Calculated properties

r²SCAN+rVV10 gives Cs2NiF5 [P4/mmm] a net magnetic moment of 0.00 μB per formula unit.
DFT (r2SCAN) predicts that Zr2W3Re [P63/mmc] has a net magnetic moment of 0.00 μB per formula unit.
DFT (r2SCAN) predicts that Ni10Pt6SiTe31 [P3m1] has a net magnetic moment of 0.00 μB per formula unit.
DFT (r2SCAN) gives SmVB4 [Pbam] (remark: 4f moments left out) a net magnetic moment of 0.00 μB per formula unit.
DFT (r2SCAN) gives Hf5SnC3S [R3m] a net magnetic moment of 0.00 μB per formula unit.
r²SCAN+rVV10 gives GdAs [Fm-3m] a net magnetic moment of 0.00 μB per formula unit.
r²SCAN+rVV10 predicts that Rb2Cu2SiSe4 [C222] has a net magnetic moment of 0.00 μB per formula unit.
DFT (r2SCAN) gives ScNbH4 [P4/mmm] a net magnetic moment of 0.00 μB per formula unit.